First-principles data

With DFT-r2SCAN, we obtain for the complex formed by Y at the Al position and a native N interstitial in w-AlN a metastable (2-/-) level relative to the valence band maximum of 4.72 eV and a metastable (3-/2-) level relative to the valence band maximum of 3.70 eV.